Calculated properties

[TM] triclinic Sc4La3GaO12 (P-1): cell volume V (20 atoms) = 275.5 Å³
[PET-OMAD-S (machine-learned potential)] orthorhombic PtGe2 (platinum digermanide) (Pnnm): cell volume V (Z = 2) = 104.5 Å³
[DFT (r2SCAN)] ScBeSi (P63/mmc): cell volume V (6 atoms) = 90.42 Å³
[PET-MAD-S 1.6 (machine-learned potential)] tetragonal LiAl3 (I4/mmm): cell volume V (8 atoms) = 128.2 Å³, volume per atom = 16.02 Å³